{"compound": "TaWNiAl5", "space_group": "Pmm2", "method": "MACE-MPA-0 (machine-learned potential)", "conventional cell volume [Å³]": 116.9, "number of atoms in the cell": 8, "volume per atom [Å³]": 14.61}
{"compound": "Lu3Cu3Sb4", "space_group": "No. 220", "method": "r²SCAN", "conventional cell volume (Z = 4) [Å³]": 845.6, "volume per atom [Å³]": 21.14}
{"compound": "ottemannite (tin sesquisulfide)", "space_group": "No. 62", "method": "r²SCAN", "conventional cell volume [Å³]": 497.8, "number of atoms in the cell": 20}
{"compound": "Y5Ni6", "space_group": "No. 65", "method": "r²SCAN", "conventional cell volume [Å³]": 424.2, "number of formula units Z": 2}
{"compound": "Rb5Pa3Te8", "space_group": "No. 166", "method": "r²SCAN+rVV10", "conventional cell volume (hexagonal axes) [Å³]": 1921, "number of formula units Z": 3, "volume per atom [Å³]": 40.02}
{"compound": "TiNiGe", "space_group": "No. 62", "method": "SevenNet-l3i5 (machine-learned potential)", "conventional cell volume [Å³]": 168.1, "number of formula units Z": 4}
{"compound": "calcite-type indium orthoborate", "space_group": "No. 167", "method": "SevenNet-l3i5 (machine-learned potential)", "conventional cell volume (hexagonal axes) [Å³]": 326.8, "number of atoms in the cell": 30}
{"compound": "RbHg4As3", "space_group": "No. 123", "method": "PBEsol", "conventional cell volume [Å³]": 193.6, "number of formula units Z": 1}
{"compound": "Ni2AgIn4", "space_group": "No. 166", "method": "HISS", "conventional cell volume (hexagonal axes, Z = 3) [Å³]": 416.0}
{"compound": "SrMg5O6", "space_group": "No. 12", "method": "r²SCAN", "conventional cell volume (Z = 2) [Å³]": 257.0}
{"compound": "Hf2Zr4B3C", "space_group": "C2", "method": "WC", "conventional cell volume (20 atoms) [Å³]": 322.9}
{"compound": "In4As3P", "space_group": "No. 215", "method": "PBEsol", "conventional cell volume [Å³]": 220.0, "number of formula units Z": 1}
{"compound": "Au4Sn3Sb", "space_group": "No. 139", "method": "PET-OMat-S (machine-learned potential)", "conventional cell volume [Å³]": 384.3, "number of formula units Z": 2}
{"compound": "BaNi2Fe2N4", "space_group": "No. 2", "method": "r²SCAN", "conventional cell volume [Å³]": 928.8, "number of formula units Z": 8, "volume per atom [Å³]": 12.90}
{"compound": "CaPbTi2O6", "space_group": "Amm2", "method": "r²SCAN", "conventional cell volume (Z = 2) [Å³]": 254.8}
{"compound": "MgZnO2", "space_group": "No. 123", "method": "r²SCAN", "conventional cell volume (4 atoms) [Å³]": 38.09, "volume per atom [Å³]": 9.523}